First-principles data

Task: estimate the HSE06 result for In4S2Te3Se (P1) (-2% biaxial strain in the (010) plane).
Answer: lowest Γ-point phonon frequency excluding acoustic modes (imaginary reported as negative) 35.02 cm^-1

Q: What does r²SCAN give for V3GaAl (C2/m)?
A: The occupation n_3p per Al atom is 2.4 and the mean energy of the filled aluminum 3p states measured from the Fermi level is -3.13 eV.

Q: What does r²SCAN+U give for Tl2UBr2Cl4 (C2/m)?
A: The chlorine electric field gradient (Vzz) is 1.92 ×10²¹ V/m², the EFG asymmetry parameter η at the Cl site is 0.30, the magnitude of CQ(Cl) is 3.80 MHz and the maximum chlorine nuclear quadrupole resonance (NQR) frequency is 1.93 MHz.

Task: estimate the r²SCAN result for ordered Ta0.5Nb0.5Ga (Pmc21).
Answer: interband imaginary permittivity ε″ at 3 eV 15 and interband imaginary permittivity ε″ at 5 eV 8.1

Q: What does r²SCAN give for ScTi4Ir5 (P4/mmm)?
A: The volume is 15.2 Å3/atom.

Q: What does r²SCAN give for Y2Ir3CuGe4 (P-4m2)?
A: The average net Bader charge per Y atom is 1.81 e, the average net Bader charge per Ir atom is -1.39 e, the average net Bader charge per Cu atom is -0.02 e and the average net Bader charge per Ge atom is 0.15 e.

Task: estimate the SevenNet-0 (machine-learned potential) result for TiNi8 (I4/mmm).
Answer: elastic stiffness coefficient c44 101.3 GPa, VRH Poisson's ratio 0.335, longitudinal sound velocity vl (polycrystalline) 5.902 km/s, aggregate shear-wave velocity VS 2.943 km/s and elastic-constant Debye temperature TD 441.5 K

Q: What does r²SCAN shifted to the HSE06 gap give for Cs4NpF10 (I4/m)?
A: The computed offset of the absorption onset above the band gap is 0.00 eV, the absorption threshold for vertical transitions at α = 10 μm⁻¹ is 1.78 eV, the absorption coefficient at 589 nm from direct transitions is 0.00 per μm and the limiting efficiency of a 0.5-micrometre-thick solar cell based on the direct absorption spectrum is 16.0 %.

Q: What does r²SCAN+U give for olivine-type lithium iron arsenate?
A: The elastic modulus c44 is 35.6 GPa, the elastic modulus c55 is 45.5 GPa and the elastic modulus c66 is 35.3 GPa.

Q: What does r²SCAN give for Mg3Zr2In3 (Pmmm)?
A: The Drude plasma frequency is 4.08 eV, the Fermi velocity vF (rms) is 6.38 ×10⁵ m/s, the λ × ρ0 is 20.3 ×10⁻¹⁶ Ω m², the minimum plasma frequency is 3.69 eV, the maximum plasma frequency is 4.39 eV and the product of bulk resistivity and mean free path (ρ0λ) along the optimal axis is 18.6 ×10⁻¹⁶ Ω m².

Task: estimate the r²SCAN+U result for ordered Rb1.5Li0.5PuO3 (C2/m).
Answer: formation energy -2.56 eV per atom

Q: What does r²SCAN give for SrPdCu4 (P-6m2)?
A: The bulk modulus K is 100 GPa.

Task: estimate the r²SCAN result for Ag2SnSe2 (R-3m).
Answer: bulk resistivity times mean free path along the axis where the product is largest 126 ×10⁻¹⁶ Ω m²

Q: What does PBEsol+D3(BJ) give for Na2CuGaF6 (C2/m) (in the unit cell of Ag2CuGaF6) (remark: without LO-TO splitting)?
A: The ω_max(Γ) is 537 cm^-1.

Q: What does HSE06 give for Ba2NF (Fd-3m)?
A: The computed lowest direct bandgap is 1.74 eV and the computed SOC-corrected band gap is 1.73 eV.

Q: What does r²SCAN+rVV10 give for the (111) surface of Pb2Te3 (C2/c)?
A: The surface energy is 0.38 J/m2.

Task: estimate the r²SCAN+rVV10 result for Pd2AuF11 (Ibam) (remark: elastically unstable).
Answer: elastic modulus c44 -3.0 GPa, elastic modulus c55 8.3 GPa and elastic modulus c66 18.3 GPa

Task: estimate the HSE06 result for C14H16CuF6N8O6S2 (P-1).
Answer: maximum magnitude of the atomic-sphere moment μ(Cu) 0.74 μ_B

Task: estimate the r²SCANh result for barium magnesium niobate (P-3m1).
Answer: ion-clamped dielectric constant 4.29, frequency of the lowest-lying optic mode at the zone centre 101 cm^-1 and top of the phonon spectrum at Γ with the LO–TO correction applied 805 cm^-1

Q: What does r²SCAN give for Ba8Sn2Sb (C2/m)?
A: The bulk modulus K is 17 GPa.

Q: What does r²SCAN+D3(BJ) give for C18H4F4N4Te4 (P-1) (remark: doubtful)?
A: The me* is 1.82 m_0.

Task: estimate the r²SCAN result for Ba2LaPtO6 (Fm-3m).
Answer: Pt–O nearest-neighbor distance 1.97 Å, La–O nearest-neighbor distance 2.32 Å and Ba–O nearest-neighbor distance 3.04 Å

Task: estimate the r²SCAN result for ScTi2 (Pmmn).
Answer: bulk resistivity times mean free path along the axis where the product is largest 32.8 ×10⁻¹⁶ Ω m² and spin polarization P of the electric current -3 %

Q: What does r²SCAN+rVV10 give for C18H10Cl2CuN4 (P-1)?
A: The volume is 10.8 Å3/atom.

Q: What does r²SCAN+rVV10 give for KZnAs (P63/mmc)?
A: The equilibrium crystal shape (ECS) elongation is 1, the equilibrium morphology flatness is 1.09, the area fraction of the dominant facet family in the Wulff shape is 61 %, the weighted surface energy γ̄ (Wulff shape) is 0.62 J/m2, the 5 nm particle formation energy is -0.465 eV per atom and the sphericity of the Wulff shape is 0.94.

Task: estimate the r²SCAN result for YNi2Al3 (P6/mmm).
Answer: bulk modulus K 123 GPa

Q: What does HSE06 give for Ba2MnTeO6 (Fm-3m) (+0.75% (001) biaxial strain) (remark: not the ground state)?
A: The magnetic moment per atom is 0.50 Bohr magnetons per atom.

Q: What does PBEsol+DMFT give for Hf4CrC2Te (P-6m2)?
A: The highest long-lived on-site d-electron moment in the paramagnetic (PM) phase is 3.667 μ_B and the largest instantaneous d-electron local moment is 3.896 μ_B.

Q: What does r²SCAN give for K2Tl(CO3)2 (C2/m)?
A: The Drude plasma frequency is 2.20 eV, the Fermi velocity vF (rms) is 5.68 ×10⁵ m/s, the λ × ρ0 is 57.3 ×10⁻¹⁶ Ω m², the minimum plasma frequency is 0.24 eV, the maximum plasma frequency is 3.79 eV and the product of bulk resistivity and mean free path (ρ0λ) along the optimal axis is 19.3 ×10⁻¹⁶ Ω m².

Q: What does r²SCAN give for Ca2Pd3Au4 (Fmmm)?
A: The CIE 1976 lightness is 82, the a* is -1, the b* is 5 and the chroma in the CIE L*a*b* colour space is 5.

Q: What does HSE06 give for KAg5Cl8 (P-1)?
A: The computed band gap is 0.56 eV.

Q: What does r²SCAN with HSE06 band edges give for Sb on Si's site in Ti2Pt2SnSi (Pm) (site 1b at 0.62 0.5 0.37, in the growth that favours it most) (remark: further charges may be stable)?
A: The defect formation enthalpy with the Fermi energy at midgap is -0.31 eV.